DFT results

r2SCAN+rVV10 with HSE06 band edges predicts that ZnCO3(10-14)/ThS2(011) has a valence offset (film less substrate) of -2.21 eV and a conduction offset (film less substrate) of 1.98 eV.